Computed values

At the r2SCAN+rVV10 level, ZrC₅H₅Br₃ [P1̄, triclinic] shows an electrons per atom (filled shells, Zr 4d) of 2.5, an electrons per atom (filled shells, C 2p) of 3.1, an electrons per atom (filled shells, H 1s) of 0.7, a band centre from the valence band top (filled shells, H 1s) of -6.05 eV, an electrons per atom (filled shells, Br 4p) of 5.4 and a band centre from the valence band top (filled shells, Br 4p) of -2.00 eV.
At the r2SCAN+rVV10 level, C14H14ClN3O2 [P21] shows an electrons per atom (filled shells, N 2p) of 3.1, a band centre from the valence band top (filled shells, N 2p) of -4.56 eV, an electrons per atom (filled shells, Cl 3p) of 5.1 and a band centre from the valence band top (filled shells, Cl 3p) of -3.02 eV.